crystal; symmetry; theory; result
Ce3ZrO8; C2/m; r2SCAN; cell volume V (Z = 2) 306.7 Å³
Rh10SnPb; C2/m; PET-OMAD-S (machine-learned potential); "unit cell volume 351.0 Å³; number of formula units Z 2"
Hg3S2Se; Cmc21; PET-MAD-S 1.6 (machine-learned potential); unit cell volume (Z = 4) 655.5 Å³
Cu3In2ScO6; C2/m; PET-OMat-S (machine-learned potential); volume of the unit cell (24 atoms) 333.1 Å³
wolframite indium orthotantalate; P2/c; MS-B86bl; unit-cell volume (Z = 2) 148.8 Å³
Mg5HgS2Te4; P3m1; r2SCAN; "unit cell volume (12 atoms) 361.2 Å³; volume per atom 30.10 Å³"
InSn; C2/m; PBEsol; volume of the conventional unit cell (Z = 2) 104.4 Å³
PbBi; P4/mmm; SevenNet-0 (machine-learned potential); "unit-cell volume 63.91 Å³; number of formula units Z 1"
AsBi; C2/m; MS-B86bl; "unit cell volume 228.5 Å³; number of atoms in the cell 8; volume per atom 28.56 Å³"
LuCuIn3; I4mm; r2SCAN; "cell volume 222.1 Å³; number of atoms in the cell 10; volume per atom 22.21 Å³"
CoAsO4; Cmmm; r2SCAN+U; conventional cell volume (12 atoms) 106.7 Å³
In2AlP3; I-4m2; GFN1-xTB (tight binding); "conventional cell volume 294.7 Å³; number of atoms in the cell 12; volume per atom 24.56 Å³"
WSi5C6; P3m1; vdW-DF3-opt1; cell volume (Z = 1) 130.3 Å³
HAsSe3; R-3; PBE+D3(BJ); "volume of the conventional unit cell (hexagonal axes, Z = 6) 533.0 Å³; volume per atom 17.77 Å³"
TbTiSi; P4/nmm; r2SCAN; "volume of the unit cell 124.6 Å³; number of atoms in the cell 6"
cubic zirconium oxide sulfide; -; r2SCAN+rVV10; "unit-cell volume (12 atoms) 185.8 Å³; volume per atom 15.48 Å³"
Ti5Ga6; Cmmm; PBEsol; "conventional cell volume 343.8 Å³; number of formula units Z 2; volume per atom 15.63 Å³"
V4CdO10; Amm2; SevenNet-0 (machine-learned potential); volume of the unit cell (30 atoms) 468.4 Å³
half-Heusler TiPdSn; F-43m; r2SCAN; "unit cell volume 234.8 Å³; number of atoms in the cell 12"
Ca3Ga2N4; I4_1/acd; r2SCAN; "cell volume V 1984 Å³; number of formula units Z 16"
Ba4Zr27InPb4; P4/mmm; r2SCAN; unit cell volume (36 atoms) 969.1 Å³
NaSb7Te2; R-3m; r2SCAN+rVV10; unit cell volume (hexagonal axes, Z = 3) 897.0 Å³
SrSn2As2; R-3m; r2SCAN+rVV10; "unit cell volume (hexagonal axes) 412.7 Å³; number of atoms in the cell 15; volume per atom 27.51 Å³"
Tl2HgS2; P-1; r2SCAN+rVV10; unit cell volume (Z = 1) 141.2 Å³